Simulation summary

| Crystal | Symmetry | Case | Theory | Remark | Seebeck coefficient S at T = 600 K and doping concentration 1e+18 cm⁻³ [μV/K] | Seebeck coefficient S at T = 600 K and doping concentration 1e+19 cm⁻³ [μV/K] | Seebeck coefficient S at T = 600 K and doping concentration 1e+20 cm⁻³ [μV/K] | Seebeck coefficient S at T = 600 K and doping concentration 1e+21 cm⁻³ [μV/K] |
|---|---|---|---|---|---|---|---|---|
| Ag2Bi2O2SeS | P4mm | holes | HSE06 + SOC | - | 664 | 468 | 280 | 132 |
| orthorhombic OsB2 | Pmmn | electrons | HSE06 + SOC | - | 0 | 0 | 0 | -2 |
| Cu2BeGeTe4 | I-4 | holes | r2SCAN + SOC | The undoped crystal's own electrons and holes change the coefficient by 10 μV/K or more up to 10¹⁹ per cm³ at 300 K, up to 10²⁰ at 600 K and up to 10²⁰ at 900 K, and the second set's often at heavier doping and lower temperature too. Those values, of which some even have their sign reversed, hang on the gap, and on giving electrons and holes the same relaxation time. r2SCAN usually makes a gap too narrow. HSE06 gives these bands a gap of 0.52 eV | -22 | 33 | 144 | 65 |
| rhombohedral AgAsSe2 | R-3m, no. 166 | conduction electrons | r2SCAN + SOC | The undoped crystal's own electrons and holes change the coefficient by 10 μV/K or more up to 10¹⁹ per cm³ at 300 K, up to 10²⁰ at 600 K and up to 10²⁰ at 900 K, and the second set's often at heavier doping and lower temperature too. Those values hang on the gap, and on giving electrons and holes the same relaxation time. r2SCAN usually makes a gap too narrow. HSE06 gives these bands a gap of 0.36 eV | -23 | -53 | -170 | -76 |
| monoclinic ZnMo2O7 | P21, no. 4 | conduction electrons | r2SCAN + SOC | The electrons are so heavy that they may hop rather than move in bands, which the calculation assumes | -828 | -630 | -432 | -237 |
| As2Se2S | C2/m | electrons | HSE06 + SOC | - | -477 | -287 | -134 | -54 |
| monoclinic Sr6TeSe3S2 | C2/m, no. 12 | conduction electrons | HSE06 + SOC | - | -577 | -380 | -192 | -52 |
| ThZr2F12 | C2/m | holes | r2SCAN + SOC | The holes are so heavy that they may hop rather than move in bands, which the calculation assumes | 846 | 647 | 448 | 246 |